Simulation summary

compound	space group	theory	remark	result	experiment
cubic VHfF6	Fm-3m	r²SCAN+U	has imaginary modes	largest phonon frequency in the Brillouin zone 661 cm⁻¹	-
Al2O3	C2/m	r2SCAN	-	largest phonon frequency in the Brillouin zone 950 cm⁻¹; highest LO phonon frequency at Γ 950 cm⁻¹; ⟨ω_ph⟩ 499 cm⁻¹; Debye temperature θ_D from the average phonon frequency 958 K; largest gap in the vibrational density of states (VDOS) 0 cm⁻¹; zero-point energy (ZPE) 92.9 meV/atom	Al2O3 (corundum, R-3c): Debye temperature 1030 K (298 K, from elastic constants, from room-temperature elastic moduli)
monoclinic FeNi3BaO8	C2/m	r²SCAN+U	-	largest phonon frequency in the Brillouin zone 655 cm⁻¹; highest LO phonon frequency at Γ 650 cm⁻¹; ⟨ω_ph⟩ 397 cm⁻¹; Debye temperature θ_D from the average phonon frequency 762 K; largest gap in the vibrational density of states (VDOS) 0 cm⁻¹; zero-point energy (ZPE) 73.9 meV/atom	-
monoclinic VZrO4F	C2/m	r2SCAN	-	largest phonon frequency in the Brillouin zone 1070 cm⁻¹; highest LO phonon frequency at Γ 1070 cm⁻¹; ⟨ω_ph⟩ 382 cm⁻¹; Debye temperature θ_D from the average phonon frequency 732 K; largest gap in the vibrational density of states (VDOS) 159 cm⁻¹; zero-point energy (ZPE) 71.0 meV/atom	-
cubic InNaCs2F6	Fm-3m	r2SCAN	-	largest phonon frequency in the Brillouin zone 479 cm⁻¹; ⟨ω_ph⟩ 196 cm⁻¹; Debye temperature θ_D from the average phonon frequency 376 K; largest gap in the vibrational density of states (VDOS) 67 cm⁻¹; zero-point energy (ZPE) 36.5 meV/atom; c_V(298 K) 0.438 kJ/(kg K)	-
tetragonal HoNaRb2F6	I4/m	r2SCAN	-	largest phonon frequency in the Brillouin zone 506 cm⁻¹; ⟨ω_ph⟩ 188 cm⁻¹; Debye temperature θ_D from the average phonon frequency 360 K; largest gap in the vibrational density of states (VDOS) 119 cm⁻¹; zero-point energy (ZPE) 34.9 meV/atom; c_V(298 K) 0.480 kJ/(kg K)	-
Sc6ReO12	R-3	r2SCAN	-	largest phonon frequency in the Brillouin zone 813 cm⁻¹; ⟨ω_ph⟩ 371 cm⁻¹; Debye temperature θ_D from the average phonon frequency 712 K; largest gap in the vibrational density of states (VDOS) 59 cm⁻¹; zero-point energy (ZPE) 69.0 meV/atom; c_V(298 K) 0.553 kJ/(kg K)	-
tetragonal Al4Bi2BaO12	I4/m	r2SCAN	-	largest phonon frequency in the Brillouin zone 776 cm⁻¹; highest LO phonon frequency at Γ 769 cm⁻¹; ⟨ω_ph⟩ 405 cm⁻¹; Debye temperature θ_D from the average phonon frequency 777 K; largest gap in the vibrational density of states (VDOS) 0 cm⁻¹; zero-point energy (ZPE) 75.4 meV/atom	-
Ca2Zn2As3	C2/m	r2SCAN	-	largest phonon frequency in the Brillouin zone 254 cm⁻¹; ⟨ω_ph⟩ 150 cm⁻¹; Debye temperature θ_D from the average phonon frequency 288 K; largest gap in the vibrational density of states (VDOS) 0 cm⁻¹; zero-point energy (ZPE) 27.9 meV/atom; c_V(298 K) 0.382 kJ/(kg K)	-
cubic VBi12O20	I23	r²SCAN+U	may be too low, without LO-TO splitting	largest phonon frequency in the Brillouin zone 761 cm⁻¹	-
Ca3Ga4O9	Cmm2	r2SCAN	-	largest phonon frequency in the Brillouin zone 791 cm⁻¹; highest LO phonon frequency at Γ 791 cm⁻¹; ⟨ω_ph⟩ 351 cm⁻¹; Debye temperature θ_D from the average phonon frequency 674 K; largest gap in the vibrational density of states (VDOS) 26 cm⁻¹; zero-point energy (ZPE) 65.3 meV/atom	-
orthorhombic Cr2Ag3O8	Cmce	r2SCAN	has imaginary modes; may be too low, without LO-TO splitting	largest phonon frequency in the Brillouin zone 862 cm⁻¹	-
triclinic C5H6O4	P-1	r²SCAN+rVV10	-	largest phonon frequency in the Brillouin zone 3181 cm⁻¹; highest LO phonon frequency at Γ 3181 cm⁻¹; ⟨ω_ph⟩ 1088 cm⁻¹; Debye temperature θ_D from the average phonon frequency 2088 K; largest gap in the vibrational density of states (VDOS) 911 cm⁻¹; zero-point energy (ZPE) 202.4 meV/atom	-
two-layer pseudowollastonite (CaSiO3)	-	r2SCAN	-	largest phonon frequency in the Brillouin zone 1172 cm⁻¹; ⟨ω_ph⟩ 449 cm⁻¹; Debye temperature θ_D from the average phonon frequency 862 K; largest gap in the vibrational density of states (VDOS) 173 cm⁻¹; zero-point energy (ZPE) 83.6 meV/atom; c_V(298 K) 0.738 kJ/(kg K)	CaSiO3 (wollastonite, P-1): Debye temperature 594 K (from elastic constants)
monoclinic ZrCr2S4	C2/m	r2SCAN	-	largest phonon frequency in the Brillouin zone 352 cm⁻¹; ⟨ω_ph⟩ 222 cm⁻¹; Debye temperature θ_D from the average phonon frequency 426 K; largest gap in the vibrational density of states (VDOS) 0 cm⁻¹; zero-point energy (ZPE) 41.3 meV/atom; c_V(298 K) 0.487 kJ/(kg K)	-
monoclinic Ag3LaP2S8	C2/c	r2SCAN	-	largest phonon frequency in the Brillouin zone 580 cm⁻¹; highest LO phonon frequency at Γ 578 cm⁻¹; ⟨ω_ph⟩ 217 cm⁻¹; Debye temperature θ_D from the average phonon frequency 416 K; largest gap in the vibrational density of states (VDOS) 102 cm⁻¹; zero-point energy (ZPE) 40.3 meV/atom	-
Ca2NiN2	I4/mmm	r2SCAN	-	largest phonon frequency in the Brillouin zone 835 cm⁻¹; highest LO phonon frequency at Γ 835 cm⁻¹; ⟨ω_ph⟩ 306 cm⁻¹; Debye temperature θ_D from the average phonon frequency 587 K; largest gap in the vibrational density of states (VDOS) 264 cm⁻¹; zero-point energy (ZPE) 56.9 meV/atom	-
orthorhombic ZnTm2BaO5	Pnma	r2SCAN	-	largest phonon frequency in the Brillouin zone 626 cm⁻¹; ⟨ω_ph⟩ 281 cm⁻¹; Debye temperature θ_D from the average phonon frequency 538 K; largest gap in the vibrational density of states (VDOS) 0 cm⁻¹; zero-point energy (ZPE) 52.2 meV/atom; c_V(298 K) 0.303 kJ/(kg K)	-
monoclinic NiMgBi2O6	P21/c	r²SCAN+U	has imaginary modes; may be too low, without LO-TO splitting	largest phonon frequency in the Brillouin zone 537 cm⁻¹	-
orthorhombic Ca4N2S	Cmcm	r2SCAN	-	largest phonon frequency in the Brillouin zone 538 cm⁻¹; highest LO phonon frequency at Γ 538 cm⁻¹; ⟨ω_ph⟩ 246 cm⁻¹; Debye temperature θ_D from the average phonon frequency 473 K; largest gap in the vibrational density of states (VDOS) 0 cm⁻¹; zero-point energy (ZPE) 45.8 meV/atom	-
orthorhombic Ag2YF5	Pnma	r2SCAN	-	largest phonon frequency in the Brillouin zone 461 cm⁻¹; highest LO phonon frequency at Γ 461 cm⁻¹; ⟨ω_ph⟩ 198 cm⁻¹; Debye temperature θ_D from the average phonon frequency 381 K; largest gap in the vibrational density of states (VDOS) 0 cm⁻¹; zero-point energy (ZPE) 36.9 meV/atom	-
monoclinic SrPdP2O8	C2/c	r2SCAN	-	largest phonon frequency in the Brillouin zone 1190 cm⁻¹; ⟨ω_ph⟩ 479 cm⁻¹; Debye temperature θ_D from the average phonon frequency 918 K; largest gap in the vibrational density of states (VDOS) 175 cm⁻¹; zero-point energy (ZPE) 89.0 meV/atom; c_V(298 K) 0.514 kJ/(kg K)	-
Hf2N2S	P63/mmc	r2SCAN	-	largest phonon frequency in the Brillouin zone 722 cm⁻¹; highest LO phonon frequency at Γ 699 cm⁻¹; ⟨ω_ph⟩ 339 cm⁻¹; Debye temperature θ_D from the average phonon frequency 651 K; largest gap in the vibrational density of states (VDOS) 102 cm⁻¹; zero-point energy (ZPE) 63.1 meV/atom	-
orthorhombic AlInN2	Pmc21	r2SCAN	-	largest phonon frequency in the Brillouin zone 804 cm⁻¹; highest LO phonon frequency at Γ 804 cm⁻¹; ⟨ω_ph⟩ 428 cm⁻¹; Debye temperature θ_D from the average phonon frequency 820 K; largest gap in the vibrational density of states (VDOS) 56 cm⁻¹; zero-point energy (ZPE) 79.5 meV/atom	-